{"formula": "PbCl2", "sg": "P42/mnm", "xc": "PET-OMAD-S (machine-learned potential)", "unit-cell volume [Å³]": 196.6, "number of atoms in the cell": 6, "volume per atom [Å³]": 32.77}
{"formula": "Bi4Mg5Sr", "sg": "P-3m1", "xc": "r²SCAN", "unit-cell volume (10 atoms) [Å³]": 298.9}
{"formula": "BiInAcSb", "sg": "P2_1/m", "xc": "r²SCAN", "unit-cell volume [Å³]": 264.4, "number of atoms in the cell": 8, "volume per atom [Å³]": 33.05}
{"formula": "AlGa2BN4", "sg": "P3m1", "xc": "PET-OMAD-S (machine-learned potential)", "unit-cell volume [Å³]": 78.48, "number of formula units Z": 1}
{"formula": "TiAg2Cl6", "sg": "R-3", "xc": "r²SCAN+SOC", "unit-cell volume (hexagonal axes) [Å³]": 636.0, "number of formula units Z": 3, "volume per atom [Å³]": 23.56}
{"formula": "Ga3Zr4", "sg": "P6/mmm", "xc": "r²SCAN", "unit-cell volume [Å³]": 133.9, "number of atoms in the cell": 7}
{"formula": "GaInSeTe", "sg": "P3m1", "xc": "PBE+D3(BJ)", "unit-cell volume [Å³]": 237.3, "number of formula units Z": 2, "volume per atom [Å³]": 29.66}
{"formula": "In2Se", "sg": "P-3m1", "xc": "LDA", "unit-cell volume (Z = 1) [Å³]": 77.61}
{"formula": "Sr2CaWO6", "sg": "P21/c", "xc": "r²SCAN", "unit-cell volume [Å³]": 277.2, "number of formula units Z": 2, "volume per atom [Å³]": 13.86}
{"formula": "Ca4PAsI2", "sg": "C2/m", "xc": "PBE", "unit-cell volume (Z = 2) [Å³]": 492.8}
{"formula": "Hf11Sc3C13", "sg": "R-3m", "xc": "r²SCAN", "unit-cell volume (hexagonal axes) [Å³]": 2112, "number of formula units Z": 6}
{"formula": "CaLiCl3", "sg": "R3c", "xc": "r²SCAN", "unit-cell volume (hexagonal axes, 30 atoms) [Å³]": 700.8}
{"formula": "Sn2C", "sg": "I-4m2", "xc": "PBEsol", "unit-cell volume [Å³]": 257.8, "number of atoms in the cell": 12}
{"formula": "MgLa3N", "sg": "Pm-3m", "xc": "MACE-MPA-0 (machine-learned potential)", "unit-cell volume (5 atoms) [Å³]": 137.9}
{"formula": "ZrRuSi2", "sg": "P4/mmm", "xc": "PBE", "unit-cell volume (4 atoms) [Å³]": 61.14}
{"formula": "Sc2GeTe", "sg": "P3m1", "xc": "MACE-MPA-0 (machine-learned potential)", "unit-cell volume [Å³]": 189.7, "number of atoms in the cell": 8}
{"formula": "SnSiGe2", "sg": "Cm", "xc": "PBE", "unit-cell volume [Å³]": 616.7, "number of formula units Z": 6}
{"formula": "PbCdSe2", "sg": "C2/m", "xc": "PBEsol", "unit-cell volume (16 atoms) [Å³]": 404.3}
{"formula": "NiAg3La2", "sg": "Pmm2", "xc": "r²SCAN", "unit-cell volume [Å³]": 141.1, "number of formula units Z": 1}
{"formula": "Sn2P2S6", "sg": "Pc", "xc": "r²SCAN", "unit-cell volume [Å³]": 493.6, "number of formula units Z": 2}
{"formula": "ZrSnTe4", "sg": "P3m1", "xc": "LDA", "unit-cell volume [Å³]": 174.9, "number of formula units Z": 1}
{"formula": "Al3InAs2Sb2", "sg": "R3m", "xc": "r²SCAN+D3(BJ)-ATM", "unit-cell volume (hexagonal axes) [Å³]": 652.6, "number of formula units Z": 3}
{"formula": "double perovskite SmBa2SbO6", "xc": "HSE06", "unit-cell volume (Z = 4) [Å³]": 618.4}
{"formula": "TiSc4O8", "sg": "Amm2", "xc": "r²SCAN", "unit-cell volume (52 atoms) [Å³]": 664.6}
{"formula": "PtHf2S6", "sg": "P-3m1", "xc": "r²SCAN+D3(BJ)", "unit-cell volume (9 atoms) [Å³]": 189.1}
{"formula": "CuNiWTi", "sg": "Pm", "xc": "r²SCAN", "unit-cell volume (Z = 2) [Å³]": 108.4, "volume per atom [Å³]": 13.55}
{"formula": "Al8As5Sb3", "sg": "Cm", "xc": "PBE", "unit-cell volume [Å³]": 829.2, "number of atoms in the cell": 32, "volume per atom [Å³]": 25.91}
{"formula": "AgY2P2O", "sg": "C2/m", "xc": "PBEsol", "unit-cell volume (Z = 4) [Å³]": 430.8}
{"formula": "InAg4Gd", "sg": "F-43m", "xc": "r²SCAN", "unit-cell volume (24 atoms) [Å³]": 484.3, "volume per atom [Å³]": 20.18}
{"formula": "ZrSiO4", "sg": "I41/amd", "xc": "PET-MAD-S 1.6 (machine-learned potential)", "unit-cell volume [Å³]": 262.8, "number of atoms in the cell": 24}
{"formula": "NbCr3Na2Se8", "sg": "P2/m", "xc": "r²SCAN", "unit-cell volume [Å³]": 327.7, "number of formula units Z": 1}
{"formula": "Mg3CdS4", "sg": "Cmmm", "xc": "r²SCAN", "unit-cell volume (16 atoms) [Å³]": 292.9}